{"compound": "La3Y2", "space_group": "R-3m", "method": "r2SCAN meta-GGA", "unit cell volume (hexagonal axes) [Å³]": 544.5, "number of formula units Z": 3}
{"compound": "NiRhAl2", "space_group": "P4/mmm", "method": "HSE06 hybrid DFT", "unit cell volume (Z = 1) [Å³]": 50.22, "volume per atom [Å³]": 12.56}
{"compound": "B2 CoTi", "space_group": "Pm-3m", "method": "GGA-PBEsol", "unit cell volume (Z = 1) [Å³]": 25.52, "volume per atom [Å³]": 12.76}
{"compound": "6H-ZnS", "method": "GGA-PBE", "unit cell volume [Å³]": 242.6, "number of formula units Z": 6}
{"compound": "Mg2Au3Cu", "space_group": "Cmmm", "method": "r2SCAN meta-GGA", "unit cell volume [Å³]": 392.4, "number of formula units Z": 4}
{"compound": "AgPdTeO6", "space_group": "P-31c", "method": "r2SCAN meta-GGA", "unit cell volume (18 atoms) [Å³]": 220.3, "volume per atom [Å³]": 12.24}
{"compound": "InP", "space_group": "P42/mnm", "method": "r2SCANh", "unit cell volume [Å³]": 215.6, "number of formula units Z": 4, "volume per atom [Å³]": 26.94}
{"compound": "Cd3HgZn3Se7", "space_group": "R3m", "method": "Stillinger-Weber (force field)", "unit cell volume (hexagonal axes, 42 atoms) [Å³]": 1070}
{"compound": "Al5N4", "space_group": "Cmc21", "method": "r2SCAN meta-GGA", "unit cell volume [Å³]": 407.2, "number of atoms in the cell": 36}
{"compound": "Cs2CaPuI6", "space_group": "Fm-3m", "method": "r2SCAN+rVV10", "unit cell volume (40 atoms) [Å³]": 1903}
{"compound": "MoAg", "space_group": "Pmma", "method": "r2SCAN meta-GGA", "unit cell volume [Å³]": 64.88, "number of formula units Z": 2}
{"compound": "W5TaN6", "space_group": "P3m1", "method": "GGA-PBEsol", "unit cell volume (Z = 1) [Å³]": 140.9}
{"compound": "delafossite AgInO2", "space_group": "R-3m", "method": "GGA-PBEsol", "unit cell volume (hexagonal axes) [Å³]": 175.9, "number of atoms in the cell": 12}
{"compound": "Zr6Co5Ni", "space_group": "Immm", "method": "r2SCAN meta-GGA", "unit cell volume [Å³]": 396.5, "number of atoms in the cell": 24, "volume per atom [Å³]": 16.52}
{"compound": "ZnGa3ON3", "space_group": "R3m", "method": "r2SCAN meta-GGA", "unit cell volume (hexagonal axes) [Å³]": 276.5, "number of atoms in the cell": 24}
{"compound": "La2YInN", "space_group": "P4/mmm", "method": "PET-OMAD-S (machine-learned potential)", "unit cell volume (Z = 1) [Å³]": 124.7, "volume per atom [Å³]": 24.94}
{"compound": "PtCoO2 delafossite", "method": "GGA-PBEsol", "unit cell volume (hexagonal axes, 12 atoms) [Å³]": 121.0}
{"compound": "TaNbCo6Al4", "space_group": "Pmm2", "method": "GGA-PBE", "unit cell volume [Å³]": 153.5, "number of formula units Z": 1}
{"compound": "BeZnO2", "space_group": "I-42d", "method": "CHGNet 0.3.0 (machine-learned potential)", "unit cell volume (Z = 4) [Å³]": 148.7}
{"compound": "Hf3Co2PtPb3", "space_group": "P-6", "method": "GGA-PBE", "unit cell volume [Å³]": 341.8, "number of formula units Z": 2}
{"compound": "LuNi2Ge2", "space_group": "I4/mmm", "method": "r2SCAN meta-GGA", "unit cell volume (10 atoms) [Å³]": 154.1}
{"compound": "KSr2NClF", "space_group": "P3m1", "method": "HSEsol", "unit cell volume [Å³]": 126.7, "number of formula units Z": 1}
{"compound": "BeS", "space_group": "P42/mnm", "method": "TM", "unit cell volume (8 atoms) [Å³]": 118.7, "volume per atom [Å³]": 14.84}
{"compound": "Mg3TaIr4", "space_group": "Im-3m", "method": "r2SCAN meta-GGA", "unit cell volume (Z = 2) [Å³]": 239.2}